Calculated properties

1. BaSrAsBr (space group R3m, no. 160): LAK cell volume V (hexagonal axes, 12 atoms) 444.5 Å³
2. RbCuMn3S4 (space group Ima2): GGA-PBE cell volume V 885.6 Å³, number of formula units Z 4, volume per atom 24.60 Å³
3. AgTe (space group Pnma): GGA-PBEsol unit cell volume (32 atoms) 800.0 Å³, volume per atom 25.00 Å³
4. C10H9CuN3O6PV (space group P-1): r2SCAN+rVV10 unit-cell volume 617.5 Å³, number of atoms in the cell 62, volume per atom 9.960 Å³
5. Ru₂AsS (space group Pmm2, no. 25): SevenNet-0 (machine-learned potential) (remark: doubtful: it relaxed to a cell whose proportions differ from the given one's by over 8%) volume of the unit cell (4 atoms) 60.84 Å³
6. ScRhSi₂ (space group Pnma, no. 62): r²SCAN unit cell volume 241.6 Å³, number of formula units Z 4, volume per atom 15.10 Å³
7. Bi2Cu2ZrO4S2 (space group I4/mmm): r²SCAN volume of the unit cell 319.9 Å³, number of atoms in the cell 22
8. BeZn₄SeTe₄ (space group Imm2, no. 44): GGA-PBEsol volume of the conventional unit cell (Z = 2) 509.7 Å³, volume per atom 25.49 Å³